{"compound": "tetragonal Ag1 Ga1 Te4 Zn2", "space_group": "I-42m, No. 121", "method": "r2SCAN+rVV10", "electron density of states mass [m_e]": 0.10, "effective density of conduction states at 300 K [per cm³]": 8.5e+17, "distance to the next conduction band [eV]": 1.01, "hole mass [m_e]": 0.52, "hole density of states mass [m_e]": 0.93, "effective density of valence states at 300 K [per cm³]": 2.2e+19}
{"compound": "orthorhombic Ba1 O2 P1 U1", "space_group": "Cmcm, No. 63", "method": "DFT-r2SCAN", "electron density of states mass [m_e]": 2.6, "effective density of conduction states at 300 K [per cm³]": 1e+20, "distance to the next conduction band of its spin [eV]": 0.31, "hole mass [m_e]": 24, "hole density of states mass [m_e]": 18, "effective density of valence states at 300 K [per cm³]": 2e+21}
{"compound": "orthorhombic Cs2 F3 H1 Mg1", "space_group": "Immm, No. 71", "method": "DFT-r2SCAN", "electron density of states mass [m_e]": 1.1, "effective density of conduction states at 300 K [per cm³]": 3e+19, "distance to the next conduction band [eV]": 0.38, "hole mass [m_e]": 2.7, "hole density of states mass [m_e]": 4.6, "effective density of valence states at 300 K [per cm³]": 2.5e+20}
{"compound": "monoclinic K4 Np3 O12 Pa1", "space_group": "C2/m, No. 12", "method": "DFT-r2SCAN", "electron density of states mass [m_e]": 5.8, "effective density of conduction states at 300 K [per cm³]": 3.5e+20, "distance to the next conduction band of its spin [eV]": 0.07, "distance to the conduction bottom of the other spin [eV]": 0.25, "hole mass [m_e]": 36, "hole density of states mass [m_e]": 21}
{"compound": "monoclinic Ba1 S2", "space_group": "C2/c, No. 15", "method": "r2SCAN+rVV10", "electron density of states mass [m_e]": 2.4, "effective density of conduction states at 300 K [per cm³]": 9.3e+19, "distance to the next conduction band [eV]": 0.12, "hole mass [m_e]": 1.9, "hole density of states mass [m_e]": 5.0, "effective density of valence states at 300 K [per cm³]": 2.8e+20}
{"compound": "orthorhombic Bi3 Cr1 O7", "space_group": "C2221, No. 20", "method": "r2SCAN+U", "electron density of states mass [m_e]": 2.3, "effective density of conduction states at 300 K [per cm³]": 8.8e+19, "distance to the next conduction band of its spin [eV]": 0.00, "hole mass [m_e]": 3.2, "hole density of states mass [m_e]": 3.5, "effective density of valence states at 300 K [per cm³]": 1.7e+20}
{"compound": "trigonal ordered HfTe0.5Se1.5", "space_group": "P-3m1, No. 164", "method": "r2SCAN+rVV10", "electron density of states mass [m_e]": 0.34, "effective density of conduction states at 300 K [per cm³]": 5e+18, "distance to the next conduction band [eV]": 0.21, "hole mass [m_e]": 0.27, "hole density of states mass [m_e]": 0.80, "effective density of valence states at 300 K [per cm³]": 1.8e+19}
{"compound": "monoclinic Ba1 F7 Ta1", "space_group": "P21/c, No. 14", "method": "DFT-r2SCAN", "electron density of states mass [m_e]": 17, "effective density of conduction states at 300 K [per cm³]": 1.7e+21, "distance to the next conduction band [eV]": 0.00, "hole mass [m_e]": 3.1, "hole density of states mass [m_e]": 9.6, "effective density of valence states at 300 K [per cm³]": 7.5e+20}